Calculated properties

ZnRe2O8 [P-3m1] by r2SCAN+rVV10 => conventional cell volume (Z = 1) 169.7 Å³
Na2SnF6 [P-31m] by DFT-PBEsol => conventional cell volume 123.9 Å³, number of atoms in the cell 9